When Cu2Mg11O13 (space group C2/m) (absolute temperature 600 K) is calculated with DFT (r2SCAN), the third- to second-order force ratio F_3/F_2 in percent at classical thermal displacements is 19, the percent 4-phonon contribution to τ⁻¹ of heat-carrying phonons is 15 and the wave-like tunneling share of κ_L in percent is 19.
We ran r2SCAN+rVV10 on KYSnBr6 (space group P-31c) and found that its principal EFG component V_zz at the Sn site is 0.88 ×10²¹ V/m², its η_Q(Sn) is 0.00, its principal EFG component V_zz at the Br site is -11.7 ×10²¹ V/m², its η_Q(Br) is 0.52, its magnitude of C_Q(Br) is 87.2 MHz and its frequency of the uppermost Br NQR line is 45.5 MHz.
When Ca2H2(CN2) (space group P-3m1) is calculated with r2SCAN with spin–orbit coupling, the spin splitting ΔE_VB is 0.00 meV, the valence-band spin-splitting coefficient α is 0.00 eV Å, the spin-splitting energy ΔE (CB) is 0.00 meV and the spin-splitting strength α in the conduction band is 0.00 eV Å.
When BaAuGa (space group P2_13) is calculated with r2SCAN with spin–orbit coupling (remark: The undoped crystal's own electrons and holes change the coefficient by 10 μV/K or more up to 10²¹ per cm³ at 300 K, up to 10²¹ at 600 K and up to 10²¹ at 900 K, and the second set's often at heavier doping and lower temperature too. Those values hang on the overlap, and on giving electrons and holes the same relaxation time. r2SCAN can close a real gap. HSE06 gives these bands no gap), the Seebeck coefficient at zero doping and 300 K with 1/τ(E) ∝ DOS(E) is -7 μV K⁻¹, the Seebeck coefficient at zero doping and 600 K with 1/τ(E) ∝ DOS(E) is -14 μV K⁻¹ and the Seebeck coefficient at zero doping and 900 K with 1/τ(E) ∝ DOS(E) is -15 μV K⁻¹.